Computed values

formula, symmetry, theory, result
Ni2Ge3O8, C2/m, r2SCAN+U, second-order elastic constant C46 7.3 GPa
Pd5Mn, P-62m, r2SCAN, second-order elastic constant C11 242 GPa; second-order elastic constant C12 141 GPa; second-order elastic constant C13 121 GPa; second-order elastic constant C33 265 GPa; second-order elastic constant C44 44.3 GPa
Ga3IrZr2, Cm, r2SCAN, second-order elastic constant C11 233 GPa; second-order elastic constant C12 112 GPa; second-order elastic constant C13 86.7 GPa; second-order elastic constant C22 213 GPa; second-order elastic constant C23 123 GPa; second-order elastic constant C33 198 GPa
AuAgBaGe2, I-4m2, r2SCAN, second-order elastic constant C11 117 GPa; second-order elastic constant C12 33.7 GPa; second-order elastic constant C13 52.9 GPa; second-order elastic constant C33 109 GPa; second-order elastic constant C44 43.1 GPa; second-order elastic constant C66 25.3 GPa
SnO5S, C2/c, r2SCAN, second-order elastic constant C46 -0.9 GPa
NpEu2SrO6, C2/m, r2SCAN, second-order elastic constant C46 10.9 GPa
V3Ta2C4, C2/m, r2SCAN, second-order elastic constant C11 481 GPa; second-order elastic constant C12 150 GPa; second-order elastic constant C13 170 GPa; second-order elastic constant C22 488 GPa; second-order elastic constant C23 121 GPa; second-order elastic constant C33 547 GPa
Y3PdO6, R-3, r2SCAN, second-order elastic constant C11 219 GPa; second-order elastic constant C12 96.7 GPa; second-order elastic constant C13 124 GPa; second-order elastic constant C33 204 GPa; second-order elastic constant C44 55.1 GPa; second-order elastic constant C14 -2.7 GPa
Ga9Co2Sc3, Immm, r2SCAN, second-order elastic constant C11 204 GPa; second-order elastic constant C12 86.9 GPa; second-order elastic constant C13 54.1 GPa; second-order elastic constant C22 172 GPa; second-order elastic constant C23 50.4 GPa; second-order elastic constant C33 194 GPa
Ni6CrSb, P4/mmm, r2SCAN, second-order elastic constant C11 282 GPa; second-order elastic constant C12 144 GPa; second-order elastic constant C13 157 GPa; second-order elastic constant C33 263 GPa; second-order elastic constant C44 111 GPa; second-order elastic constant C66 109 GPa
Fe4ZrGe2, Pnnm, r2SCAN, second-order elastic constant C11 184 GPa; second-order elastic constant C12 127 GPa; second-order elastic constant C13 114 GPa; second-order elastic constant C22 223 GPa; second-order elastic constant C23 79.1 GPa; second-order elastic constant C33 275 GPa
InPt2Ba2, C2/c, r2SCAN, second-order elastic constant C44 22.5 GPa; second-order elastic constant C55 27.7 GPa; second-order elastic constant C66 23.3 GPa; second-order elastic constant C15 -4.2 GPa; second-order elastic constant C25 1.4 GPa; second-order elastic constant C35 -2.3 GPa
KSnSO4F, P-1, r2SCAN, second-order elastic constant C11 23.7 GPa; second-order elastic constant C12 16.8 GPa; second-order elastic constant C13 11.9 GPa; second-order elastic constant C22 60.1 GPa; second-order elastic constant C23 10.0 GPa; second-order elastic constant C33 36.0 GPa
InLa4, I4/m, r2SCAN, second-order elastic constant C16 -3.7 GPa